Calculated properties

| compound | symmetry | case | method | remark | result | lab value |
|---|---|---|---|---|---|---|
| Hf2TiMoN2 | Amm2 | (010) surface, 3.7 Å film | r²SCAN+D3(BJ)-ATM+SOC | - | work function φ 3.8 eV | - |
| MoNi3Rh3 | #176 | - | r²SCAN + SOC | - | nickel orbital moment m_orb for S ∥ c 0.050 μ_B; rhodium orbital moment m_orb for S ∥ c 0.010 μ_B; orbital contribution to the Mo magnetic moment with spins oriented along the a axis -0.002 μ_B; orbital contribution to the Ni magnetic moment with spins oriented along the a axis 0.051 μ_B; orbital contribution to the Rh magnetic moment with spins oriented along the a axis 0.009 μ_B | - |
| Mo(110) deposited on MgO(001) (rock salt structure) | - | - | r²SCAN+rVV10 | this method failed a lab check: a work of adhesion's change between two substrates | ideal work of separation 0.99 J m-2; work of adhesion W_ad (at most 2γ_metal) 0.99 J m-2; Young's contact angle 135 ° | - |
| Sr2AlGeP | #11 | - | r²SCAN+rVV10 | - | maximum phonon wavenumber 483 1/cm; highest zone-centre LO frequency 482 1/cm; DOS-weighted average phonon frequency ω_av 172 1/cm; Debye temperature from the mean phonon frequency 329 K; widest gap in the phonon density of states 123 1/cm; zero-point energy 31.9 meV atom⁻¹ | - |
| KCe2Br8 | #2 | - | r²SCAN+U | - | mean atomic volume 31 Å³/atom | - |
| In3Al5O12 | Ia-3d | (100) surface, ending in half a plane of InAl over 2 O, from the bulk band edges | HSE | - | surface ionization energy 8.2 eV | - |
| TaPO5 | #129 | under 5 GPa pressure | r²SCAN | - | lowest ω_opt(Γ) (< 0 if imaginary) -85.26 1/cm; mean clamped-ion dielectric constant 3.782; mean long-wavelength refractive index 1.945; refractive index difference n_e − n_o 0.078 | - |
| Na3Y(BO3)2 | #14 | - | r²SCAN | - | E above hull 0.0 meV atom⁻¹; energy of cohesion 5.76 eV/atom; density 3.15 g/cm^3 | - |
| Pt4Au | #166 | - | DFT-LDA | - | electronic density of states near the Fermi level (within about 0.2 eV) 1.426 states/eV per atom | - |
| Zr3N | #167 | - | r²SCAN | - | L* (CIELAB colour) 78; a* coordinate in CIELAB color space 1; colour coordinate b* 4; C*_ab 4 | - |
| NaLi3Be2F8 | #51 | - | r²SCAN, of the electrons alone, at long wavelengths | - | refractive index anisotropy (Δn) 0.004; refractive index 1.366 | - |
| TlFeUSe3 | #63 | - | r²SCAN+rVV10 | - | Fe–Se nearest-neighbor distance 2.43 Å; U–Se nearest-neighbor distance 2.84 Å; Tl–Se nearest-neighbor distance 3.31 Å | - |
| Y5AgTe4 | I4/m | - | r²SCAN+rVV10 | - | Ag–Y nearest-neighbor distance 2.89 Å; Y–Te nearest-neighbor distance 3.07 Å | - |
| phenakite-type Li2MoO4 | - | - | r²SCANh | of the electrons alone, at long wavelengths | refractive index 1.65; refractive index anisotropy (Δn) 0.00497 | - |
| a-As7Sb9Se84 | - | - | r²SCAN+rVV10 | a learned potential made the glass; this method failed its lab check; its conductivities tend to be low | Allen–Feldman thermal conductivity κ_AF at 300 K 0.135 W/mK; thermal diffusivity at 300 K 0.105 mm²/s | - |
| Cu2ZnGeTe3S | #8 | Mg_Cu, in the growth regime where the defect forms most readily | r²SCAN+rVV10 with HSE06 band edges | - | energy of formation for net charge +1 with the electron chemical potential at the VBM 0.68 eV; energy of formation for net charge 0 with the electron chemical potential at the VBM 1.15 eV | - |
| LuPoBr | Pmmn | - | r²SCAN+rVV10 | - | conduction-band effective mass 0.70 m0 | - |
| FeS2 | C2/m | - | r²SCAN shifted to the HSE06 gap | - | refractive index in the long-wavelength limit 3.44; clamped-ion dielectric permittivity ε(∞) 11.8; real refractive index (589 nm) 3.87; double refraction at long wavelengths 0.276; Δn(589 nm) 0.303; direct optical absorption onset E_onset at 1 μm⁻¹ 2.64 eV | FeS2 (Pa-3): refractive index 2.6 (at 550 nm), electronic permittivity 21.32 (infrared reflectivity oscillator fit) |
| CaAg3Fe4O12 | #204 | - | r²SCAN+U | - | Fe–O nearest-neighbor distance 1.99 Å; Ag–O nearest-neighbor distance 2.02 Å; Ca–O nearest-neighbor distance 2.63 Å | - |
| Y3Fe2CoNi6 | #166 | - | r²SCAN | - | E above hull 72 meV atom⁻¹; energy of cohesion 4.78 eV/atom; density 7.50 g/cm^3 | - |
| Ti3O(0001)/rhombohedral InSe(0001) | - | - | r²SCAN+rVV10 | this method failed a lab check: work of separation | ideal work of separation 2.39 J m-2 | - |
| UZrC2 | #227 | - | r²SCAN | - | magnetic moment per atom 0.0 μB per atom | - |
| Y6PtTe3S2 | #12 | Se_Te (site 1 of 2), substitution level 1/12 | GGA-PBEsol | - | electronic density of states near the Fermi level (within about 0.4 eV) 0.473 states/eV per atom | - |
| NaCaNi4In4 | #2 | - | PET-OMat-S (machine-learned potential) | - | polycrystalline transverse sound velocity 1.882 km/s; Debye temperature from elastic constants 230.0 K | - |